optB88-vdW gives Ti<sub>3</sub>Ta<sub>2</sub>NbRu<sub>6</sub> (P4mm, No. 99) a D(E) averaged from about 0.4 eV below to about 0.4 eV above E<sub>F</sub> of 1.088 states/eV per atom. DFT-HSE06 gives a neutral Ba vacancy (5-fold site) in Ba5InAl5 (P-6m2) (33-atom cell) a D(E) averaged from about 0.4 eV below to about 0.4 eV above E<sub>F</sub> of 0.575 states/eV per atom.